{"compound": "Y₅Pd₄Si₆", "space_group": "Immm, orthorhombic", "method": "r2SCAN", "PDOS(EF) of yttrium 4d orbitals per eV per atom of Y": 0.40, "PDOS(EF) of palladium 4d orbitals per eV per atom of Pd": 0.11, "PDOS(EF) of silicon 3p orbitals per eV per atom of Si": 0.16}
{"compound": "In₁₄SnSb", "space_group": "Amm2, orthorhombic", "method": "r2SCAN", "PDOS(EF) of indium 5s orbitals per eV per atom of In": 0.11, "PDOS(EF) of indium 5p orbitals per eV per atom of In": 0.31, "PDOS(EF) of tin 5s orbitals per eV per atom of Sn": 0.055, "PDOS(EF) of tin 5p orbitals per eV per atom of Sn": 0.45, "PDOS(EF) of antimony 5s orbitals per eV per atom of Sb": 0.040, "PDOS(EF) of antimony 5p orbitals per eV per atom of Sb": 0.42}
{"compound": "La4RuTe3", "space_group": "P2/c", "method": "r2SCAN+rVV10", "PDOS(EF) of lanthanum 5d orbitals per eV per atom of La": 0.38, "PDOS(EF) of lanthanum 4f orbitals per eV per atom of La": 0.034, "PDOS(EF) of ruthenium 4d orbitals per eV per atom of Ru": 0.085, "PDOS(EF) of tellurium 5s orbitals per eV per atom of Te": 0.002, "PDOS(EF) of tellurium 5p orbitals per eV per atom of Te": 0.040}
{"compound": "SrIn6Sn", "space_group": "Cmmm", "method": "r2SCAN", "PDOS(EF) of strontium 4d orbitals per eV per atom of Sr": 0.42, "PDOS(EF) of indium 5s orbitals per eV per atom of In": 0.10, "PDOS(EF) of indium 5p orbitals per eV per atom of In": 0.36, "PDOS(EF) of tin 5s orbitals per eV per atom of Sn": 0.078, "PDOS(EF) of tin 5p orbitals per eV per atom of Sn": 0.43}
{"compound": "Pd₅Pt₆Bi", "space_group": "Immm, orthorhombic", "method": "r2SCAN", "PDOS(EF) of palladium 4d orbitals per eV per atom of Pd": 1.27, "PDOS(EF) of platinum 5d orbitals per eV per atom of Pt": 1.41, "PDOS(EF) of bismuth 6s orbitals per eV per atom of Bi": 0.22, "PDOS(EF) of bismuth 6p orbitals per eV per atom of Bi": 0.19}
{"compound": "Hf₂TiNi₄As₄", "space_group": "Pm, monoclinic", "method": "r2SCAN", "PDOS(EF) of hafnium 5d orbitals per eV per atom of Hf": 0.25, "PDOS(EF) of titanium 3d orbitals per eV per atom of Ti": 0.59, "PDOS(EF) of nickel 3d orbitals per eV per atom of Ni": 0.21, "PDOS(EF) of arsenic 4s orbitals per eV per atom of As": 0.007, "PDOS(EF) of arsenic 4p orbitals per eV per atom of As": 0.075}
{"compound": "Ti₁₃Te₂₄", "space_group": "P-1, triclinic", "method": "r2SCAN+rVV10", "PDOS(EF) of titanium 3d orbitals per eV per atom of Ti": 1.11, "PDOS(EF) of tellurium 5s orbitals per eV per atom of Te": 0.008, "PDOS(EF) of tellurium 5p orbitals per eV per atom of Te": 0.15}
{"compound": "Pt₅Ag₄", "space_group": "I4/mmm, tetragonal", "method": "r2SCAN", "PDOS(EF) of platinum 5d orbitals per eV per atom of Pt": 0.56, "PDOS(EF) of silver 4d orbitals per eV per atom of Ag": 0.071}